Task: estimate the r2SCAN meta-GGA result for Ba2MgAu4Ga3 (P-4m2).
Answer: free-carrier plasma frequency 4.09 eV, RMS Fermi velocity 4.71 ×10⁵ m/s, λ × ρ_0 15.4 ×10⁻¹⁶ Ω m², min. plasma freq. 4.05 eV, largest principal plasma frequency 4.11 eV and ρ × λ (best axis) 14.2 ×10⁻¹⁶ Ω m²

Task: estimate the r2SCAN+rVV10 result for La3Bi2Se (Immm).
Answer: free-carrier plasma frequency 3.13 eV, RMS Fermi velocity 5.90 ×10⁵ m/s, λ × ρ_0 30.2 ×10⁻¹⁶ Ω m², min. plasma freq. 2.93 eV, largest principal plasma frequency 3.35 eV and ρ × λ (best axis) 27.3 ×10⁻¹⁶ Ω m²

Q: What does r2SCAN meta-GGA give for Mo3P (I-42m)?
A: The free-carrier plasma frequency is 2.62 eV, the RMS Fermi velocity is 2.27 ×10⁵ m/s, the λ × ρ_0 is 17.8 ×10⁻¹⁶ Ω m², the min. plasma freq. is 2.45 eV, the largest principal plasma frequency is 2.94 eV and the ρ × λ (best axis) is 14.1 ×10⁻¹⁶ Ω m².

Task: estimate the r2SCAN meta-GGA result for Hf2CoAl3 (P6_3/mmc).
Answer: free-carrier plasma frequency 2.69 eV, RMS Fermi velocity 2.90 ×10⁵ m/s, λ × ρ_0 22.9 ×10⁻¹⁶ Ω m², min. plasma freq. 2.25 eV, largest principal plasma frequency 3.40 eV and ρ × λ (best axis) 15.5 ×10⁻¹⁶ Ω m²

Task: estimate the r2SCAN meta-GGA result for Y2Cu2Ag (Cmmm).
Answer: free-carrier plasma frequency 4.46 eV, RMS Fermi velocity 4.77 ×10⁵ m/s, λ × ρ_0 12.5 ×10⁻¹⁶ Ω m², min. plasma freq. 3.91 eV, largest principal plasma frequency 5.06 eV and ρ × λ (best axis) 9.99 ×10⁻¹⁶ Ω m²

Q: What does r2SCAN meta-GGA give for Mg4Pt15Sn (P4/mmm)?
A: The free-carrier plasma frequency is 4.35 eV, the RMS Fermi velocity is 3.68 ×10⁵ m/s, the λ × ρ_0 is 10.7 ×10⁻¹⁶ Ω m², the min. plasma freq. is 3.21 eV, the largest principal plasma frequency is 4.82 eV and the ρ × λ (best axis) is 8.77 ×10⁻¹⁶ Ω m².

Task: estimate the r2SCAN meta-GGA result for Zr2Co3 (Cmce).
Answer: free-carrier plasma frequency 2.07 eV, RMS Fermi velocity 1.92 ×10⁵ m/s, λ × ρ_0 24.0 ×10⁻¹⁶ Ω m², min. plasma freq. 1.64 eV, largest principal plasma frequency 2.60 eV and ρ × λ (best axis) 16.2 ×10⁻¹⁶ Ω m²

Q: What does r2SCAN meta-GGA give for Au4Bi (Imma)?
A: The free-carrier plasma frequency is 4.83 eV, the RMS Fermi velocity is 7.84 ×10⁵ m/s, the λ × ρ_0 is 17.9 ×10⁻¹⁶ Ω m², the min. plasma freq. is 3.73 eV, the largest principal plasma frequency is 5.30 eV and the ρ × λ (best axis) is 14.6 ×10⁻¹⁶ Ω m².

Q: What does r2SCAN meta-GGA give for V4CrSi3 (I4/mcm)?
A: The free-carrier plasma frequency is 1.75 eV, the RMS Fermi velocity is 1.51 ×10⁵ m/s, the λ × ρ_0 is 26.9 ×10⁻¹⁶ Ω m², the min. plasma freq. is 1.61 eV, the largest principal plasma frequency is 2.00 eV and the ρ × λ (best axis) is 21.5 ×10⁻¹⁶ Ω m².

Task: estimate the r2SCAN meta-GGA result for CrPd14Cu (P4/mmm).
Answer: free-carrier plasma frequency 4.72 eV, RMS Fermi velocity 3.03 ×10⁵ m/s, λ × ρ_0 8.14 ×10⁻¹⁶ Ω m², min. plasma freq. 4.30 eV, largest principal plasma frequency 4.92 eV and ρ × λ (best axis) 7.75 ×10⁻¹⁶ Ω m²

Task: estimate the r2SCAN meta-GGA result for Mg3AuZn (Imma).
Answer: free-carrier plasma frequency 4.79 eV, RMS Fermi velocity 7.07 ×10⁵ m/s, λ × ρ_0 16.3 ×10⁻¹⁶ Ω m², min. plasma freq. 4.15 eV, largest principal plasma frequency 5.75 eV and ρ × λ (best axis) 11.8 ×10⁻¹⁶ Ω m²

Q: What does r2SCAN meta-GGA give for TiNb2B4 (Immm)?
A: The free-carrier plasma frequency is 4.25 eV, the RMS Fermi velocity is 6.25 ×10⁵ m/s, the λ × ρ_0 is 18.2 ×10⁻¹⁶ Ω m², the min. plasma freq. is 4.11 eV, the largest principal plasma frequency is 4.49 eV and the ρ × λ (best axis) is 16.1 ×10⁻¹⁶ Ω m².

Task: estimate the r2SCAN meta-GGA result for Mg3Ag2Ga3 (Cmcm).
Answer: free-carrier plasma frequency 5.44 eV, RMS Fermi velocity 8.17 ×10⁵ m/s, λ × ρ_0 14.6 ×10⁻¹⁶ Ω m², min. plasma freq. 5.02 eV, largest principal plasma frequency 6.08 eV and ρ × λ (best axis) 12.6 ×10⁻¹⁶ Ω m²

Task: estimate the r2SCAN meta-GGA result for SrPd3S4 (Pm-3n).
Answer: free-carrier plasma frequency 0.51 eV, RMS Fermi velocity 2.02 ×10⁵ m/s and λ × ρ_0 456 ×10⁻¹⁶ Ω m²

Q: What does r2SCAN meta-GGA give for Co3NiSi4 (R3)?
A: The free-carrier plasma frequency is 3.22 eV, the RMS Fermi velocity is 3.18 ×10⁵ m/s, the λ × ρ_0 is 16.0 ×10⁻¹⁶ Ω m², the min. plasma freq. is 2.52 eV, the largest principal plasma frequency is 3.51 eV and the ρ × λ (best axis) is 13.6 ×10⁻¹⁶ Ω m².

Q: What does r2SCAN meta-GGA give for Ag2Zn8Al (C2/m)?
A: The free-carrier plasma frequency is 7.79 eV, the RMS Fermi velocity is 11.0 ×10⁵ m/s, the λ × ρ_0 is 9.61 ×10⁻¹⁶ Ω m², the min. plasma freq. is 6.47 eV, the largest principal plasma frequency is 8.56 eV and the ρ × λ (best axis) is 8.26 ×10⁻¹⁶ Ω m².

Task: estimate the r2SCAN meta-GGA result for LaIrAuGa2 (P4/nmm).
Answer: free-carrier plasma frequency 4.26 eV, RMS Fermi velocity 4.66 ×10⁵ m/s, λ × ρ_0 13.4 ×10⁻¹⁶ Ω m², min. plasma freq. 2.68 eV, largest principal plasma frequency 4.86 eV and ρ × λ (best axis) 10.4 ×10⁻¹⁶ Ω m²

Q: What does r2SCAN+U give for Sr3Mn2AlO9 (P-3m1)?
A: The free-carrier plasma frequency is 1.39 eV, the RMS Fermi velocity is 1.74 ×10⁵ m/s, the λ × ρ_0 is 45.7 ×10⁻¹⁶ Ω m², the min. plasma freq. is 0.58 eV, the largest principal plasma frequency is 1.65 eV and the ρ × λ (best axis) is 32.4 ×10⁻¹⁶ Ω m².

Q: What does r2SCAN meta-GGA give for ZrTi2Ni4P4 (Pm)?
A: The free-carrier plasma frequency is 1.08 eV, the RMS Fermi velocity is 1.84 ×10⁵ m/s, the λ × ρ_0 is 87.2 ×10⁻¹⁶ Ω m², the min. plasma freq. is 0.90 eV, the largest principal plasma frequency is 1.23 eV and the ρ × λ (best axis) is 71.1 ×10⁻¹⁶ Ω m².

Task: estimate the r2SCAN meta-GGA result for Ta2Nb3Mo2 (C2/m).
Answer: free-carrier plasma frequency 5.92 eV, RMS Fermi velocity 5.08 ×10⁵ m/s, λ × ρ_0 7.75 ×10⁻¹⁶ Ω m², min. plasma freq. 5.81 eV, largest principal plasma frequency 6.14 eV and ρ × λ (best axis) 7.30 ×10⁻¹⁶ Ω m²

Q: What does r2SCAN meta-GGA give for Ca2Zn6Ge3 (P-62m)?
A: The free-carrier plasma frequency is 3.10 eV, the RMS Fermi velocity is 6.08 ×10⁵ m/s, the λ × ρ_0 is 32.9 ×10⁻¹⁶ Ω m², the min. plasma freq. is 2.20 eV, the largest principal plasma frequency is 4.38 eV and the ρ × λ (best axis) is 17.3 ×10⁻¹⁶ Ω m².

Q: What does r2SCAN meta-GGA give for MgTiNi2Sn2 (R3m)?
A: The free-carrier plasma frequency is 3.50 eV, the RMS Fermi velocity is 3.42 ×10⁵ m/s, the λ × ρ_0 is 15.7 ×10⁻¹⁶ Ω m², the min. plasma freq. is 2.71 eV, the largest principal plasma frequency is 3.83 eV and the ρ × λ (best axis) is 12.7 ×10⁻¹⁶ Ω m².

Q: What does r2SCAN meta-GGA give for Y3InO (P6_3/mmc)?
A: The free-carrier plasma frequency is 2.69 eV, the RMS Fermi velocity is 3.56 ×10⁵ m/s, the λ × ρ_0 is 26.3 ×10⁻¹⁶ Ω m², the min. plasma freq. is 2.50 eV, the largest principal plasma frequency is 2.79 eV and the ρ × λ (best axis) is 24.6 ×10⁻¹⁶ Ω m².

Task: estimate the r2SCAN meta-GGA result for VRu (P2/m).
Answer: free-carrier plasma frequency 3.17 eV, RMS Fermi velocity 3.36 ×10⁵ m/s, λ × ρ_0 18.5 ×10⁻¹⁶ Ω m², min. plasma freq. 2.50 eV, largest principal plasma frequency 3.72 eV and ρ × λ (best axis) 13.4 ×10⁻¹⁶ Ω m²